Computed values

When Mg5ZnTe3Se3 (R3) is calculated with PET-OMat-S+D3(BJ) (machine-learned potential), the unit-cell volume (hexagonal axes) is 1029 Å³ and the number of atoms in the cell is 36.
We ran DFT-PBE on In5AlN6 (R3) and found that its cell volume (hexagonal axes) is 538.0 Å³, its number of atoms in the cell is 36 and its volume per atom is 14.94 Å³.
When K2TaNbO6 (Fm-3m) is calculated with DFT-PBE, the unit cell volume is 518.6 Å³ and the number of formula units Z is 4.
We ran DFT (LDA) on MgAu2SiSSe3 (Cm) and found that its volume of the unit cell (Z = 2) is 355.9 Å³.
When Cd3ZnS3Te (P3m1) is calculated with r²SCAN+D4, the unit cell volume is 206.3 Å³ and the number of formula units Z is 1.
We ran rVV10 on C5H5N3O (P-1) and found that its unit cell volume (28 atoms) is 261.6 Å³ and its volume per atom is 9.341 Å³.
When MgTiAg4 (Cmmm) is calculated with r²SCAN+SOC, the volume of the conventional unit cell (Z = 2) is 205.1 Å³ and the volume per atom is 17.09 Å³.
When Ge5SiC2 (R3m) is calculated with GFN1-xTB (tight binding), the unit cell volume (hexagonal axes) is 436.1 Å³, the number of atoms in the cell is 24 and the volume per atom is 18.17 Å³.
We ran PET-OMat-S (machine-learned potential) on Co4Si (I4/m) and found that its unit-cell volume (Z = 2) is 106.6 Å³.
When CrRhSn2 (P4/mmm) is calculated with DFT-r2SCAN, the unit cell volume (4 atoms) is 72.96 Å³.
When Ba2CuRhN2 (Pmmm) is calculated with DFT-r2SCAN, the cell volume V (6 atoms) is 120.1 Å³ and the volume per atom is 20.02 Å³.
We ran r²SCAN+rVV10 on RbCd4Sb3 (Cmcm) and found that its cell volume V (32 atoms) is 989.4 Å³.
When Cs2(OH)Cl (P21/m) is calculated with r²SCAN+rVV10, the conventional cell volume (Z = 2) is 273.1 Å³ and the volume per atom is 27.31 Å³.
We ran r²SCAN+rVV10 on NbS2ICl (C2/m) and found that its unit cell volume is 510.2 Å³ and its number of formula units Z is 4.
When LuMn2Sb2 (P-3m1) is calculated with DFT-PBEsol (remark: doubtful), the cell volume V is 110.4 Å³, the number of formula units Z is 1 and the volume per atom is 22.07 Å³.
We ran vdW-DF-cx on Magnéli phase tetravanadium heptoxide and found that its unit cell volume (Z = 2) is 218.0 Å³.
When CsRbCrO4 (C2/m) is calculated with DFT-r2SCAN, the cell volume (Z = 4) is 560.0 Å³.
We ran HSE06+D3(BJ) on Rh3P3I5F (P31m) and found that its volume of the unit cell (12 atoms) is 276.0 Å³ and its volume per atom is 23.00 Å³.
When CsKSiSe2S (C2/m) is calculated with r²SCAN+rVV10, the cell volume is 769.2 Å³ and the number of atoms in the cell is 24.
When Al5N4 (I-4m2) is calculated with DFT-r2SCAN, the unit-cell volume is 816.5 Å³ and the number of formula units Z is 8.
We ran r²SCAN+rVV10 on Ba15CrP48 (P1) and found that its conventional cell volume is 1580 Å³ and its number of formula units Z is 1.
When lithium nickel dioxide (LiNiO2) (C2) is calculated with r²SCAN+U+rVV10, the volume of the conventional unit cell (24 atoms) is 195.6 Å³.
When K3H2F (I4/mmm) is calculated with vdW-DF, the unit-cell volume is 266.4 Å³ and the number of formula units Z is 2.
We ran DFT-PBE on zinc-blende beryllium monosulfide (F-43m) and found that its cell volume (Z = 4) is 115.9 Å³.